Formula; Space group; Method; Result
BiPaS4; C2/m; r2SCAN+rVV10; elastic constant (C46) -12.1 GPa
Sc2Cu3Au; P4mm; r2SCAN; "elastic constant (C11) 145 GPa; elastic constant (C12) 103 GPa; elastic constant (C13) 89.1 GPa; elastic constant (C33) 204 GPa; elastic constant (C44) 45.3 GPa; elastic constant (C66) 95.9 GPa"
SrRhCuSi2; I-4m2; r2SCAN; "elastic constant (C11) 178 GPa; elastic constant (C12) 56.0 GPa; elastic constant (C13) 67.3 GPa; elastic constant (C33) 117 GPa; elastic constant (C44) 69.3 GPa; elastic constant (C66) 40.4 GPa"
CoPt5Cu4; P4/mmm; r2SCAN; "elastic constant (C11) 352 GPa; elastic constant (C12) 135 GPa; elastic constant (C13) 182 GPa; elastic constant (C33) 246 GPa; elastic constant (C44) 99.5 GPa; elastic constant (C66) 49.3 GPa"
TiCoRhCu; Pmmm; r2SCAN; "elastic constant (C44) 128 GPa; elastic constant (C55) 147 GPa; elastic constant (C66) 122 GPa"
Cu3Ag; P4/nmm; r2SCAN; "elastic constant (C11) 178 GPa; elastic constant (C12) 104 GPa; elastic constant (C13) 138 GPa; elastic constant (C33) 142 GPa; elastic constant (C44) 73.0 GPa; elastic constant (C66) 55.5 GPa"
scheelite-type ZrGeO4; -; r2SCAN; elastic constant (C16) 23.3 GPa
MgRuO4; P2_1/c; r2SCAN; "elastic constant (C11) 253 GPa; elastic constant (C12) 122 GPa; elastic constant (C13) 105 GPa; elastic constant (C22) 177 GPa; elastic constant (C23) 116 GPa; elastic constant (C33) 306 GPa"
La3GaSi; P2_1/m; r2SCAN; "elastic constant (C44) 37.9 GPa; elastic constant (C55) 26.3 GPa; elastic constant (C66) 46.3 GPa; elastic constant (C15) 0.1 GPa; elastic constant (C25) -2.4 GPa; elastic constant (C35) -0.2 GPa"
C14H14ClN; P-1; r2SCAN+rVV10; "elastic constant (C11) 19.5 GPa; elastic constant (C12) 6.9 GPa; elastic constant (C13) 9.9 GPa; elastic constant (C22) 19.8 GPa; elastic constant (C23) 5.0 GPa; elastic constant (C33) 29.2 GPa"
BiGaO2S; P4mm; r2SCAN; "elastic constant (C11) 185 GPa; elastic constant (C12) 122 GPa; elastic constant (C13) 61.7 GPa; elastic constant (C33) 145 GPa; elastic constant (C44) 30.0 GPa; elastic constant (C66) 106 GPa"
Y2Fe2Si2B; C2/m; r2SCAN; "elastic constant (C11) 172 GPa; elastic constant (C12) 60.5 GPa; elastic constant (C13) 53.5 GPa; elastic constant (C22) 250 GPa; elastic constant (C23) 32.4 GPa; elastic constant (C33) 203 GPa"